Q: What does hybrid DFT (HSE06) give for La<sub>2</sub>O<sub>2</sub>Te (lanthanum oxytelluride) (space group I4/mmm, #139)?
A: The conventional cell volume is 223.0 Å³, the number of atoms in the cell is 10 and the volume per atom is 22.30 Å³.

Task: estimate the PET-MAD-S 1.6 (machine-learned potential) result for LiC<sub>2</sub>HO<sub>2</sub> (space group P-1, #2).
Answer: unit cell volume (Z = 2) 117.6 Å³

Q: What does DFT (r2SCAN) give for Ba<sub>3</sub>WP<sub>4</sub> (space group Pnma, #62)?
A: The unit cell volume is 944.6 Å³ and the number of atoms in the cell is 32.

Task: estimate the DFT (PBEsol) result for wurtzite GaP (space group P63mc).
Answer: cell volume V (4 atoms) 80.40 Å³